Simulation summary

crystal & space group & theory & formation energy [eV/atom] \\
\hline
Cs2NpBr4F2 & C2/m & r2SCAN+rVV10 & -2.5 \\
IrGaS & #31 & AM05 & -0.4 \\